Computed values

When Cu2Al3 (R-3m) is calculated with DFT-r2SCAN, the plasma frequency is 7.12 eV, the r.m.s. Fermi speed is 9.57 ×10⁵ m/s, the ρ0 × λ is 9.93 ×10⁻¹⁶ Ω m², the minimum plasma frequency is 5.49 eV, the maximum plasma frequency is 7.81 eV and the electrical resistivity times electron mean free path (ρ·λ) for transport along the best axis is 8.50 ×10⁻¹⁶ Ω m².

We ran DFT-r2SCAN on Ca2Pt4Sn3Sb (P-4m2) and found that its plasma frequency is 4.57 eV, its r.m.s. Fermi speed is 6.74 ×10⁵ m/s, its ρ0 × λ is 16.6 ×10⁻¹⁶ Ω m², its minimum plasma frequency is 2.26 eV, its maximum plasma frequency is 5.36 eV and its electrical resistivity times electron mean free path (ρ·λ) for transport along the best axis is 11.9 ×10⁻¹⁶ Ω m².